DFT results

Within PET-MAD-S 1.6 (machine-learned potential), YSc5N6 (C2/m) is found to have a volume of the conventional unit cell of 284.5 Å³ and a number of formula units Z of 2.